Calculations on the (1110) facet of CdBe4Te5 in I-4m2 with the study of adsorption in HSE06 (starting from r2SCAN+rVV10's structures) (remark: at this coverage) yield an adsorption energy of H by HSE06 of 1.35 eV. Calculations on the (001) surface of LaSbS3 in Pnma (slab: large) with the study of adsorption in HSE06 (starting from r2SCAN+rVV10's structures) yield an adsorption energy of H by HSE06 of 0.68 eV. With the study of adsorption in HSE06 (starting from r2SCAN's structures), we obtain for the (0001) facet of Ti6GaGe in P-6m2 (remark: on one of two sides that nearly tie) an adsorption energy of H by HSE06 of -1.501 eV. With the study of adsorption in HSE06 (starting from r2SCAN+rVV10's structures), we obtain for the (010) facet of Cu2CdGeSe3S in Cm (remark: at this coverage) an adsorption energy of H by HSE06 of 0.78 eV. Calculations on the (001) facet of CsZn4As3 in P4/mmm with the study of adsorption in HSE06 (starting from r2SCAN's structures) (remark: at this coverage) yield an adsorption energy of H by HSE06 of 1.599 eV and an adsorption energy of H less that of CO by HSE06 of 1.69 eV. Calculations on the (0001) facet of Y9In3N2 in P-3m1 with the study of adsorption in HSE06 (starting from r2SCAN's structures) yield an adsorption energy of H by HSE06 of -1.35 eV, an adsorption energy of N by HSE06 of -2.91 eV and an adsorption energy of H less that of N by HSE06 of 1.57 eV.